DFT results

According to DFT-r2SCAN, MnPt$_6$Sb (P4/mmm, No. 123) has a nearest neighbours (Mn–Pt) of 2.77 Å, a nearest neighbours (Pt–Pt) of 2.77 Å and a nearest neighbours (Pt–Sb) of 2.81 Å.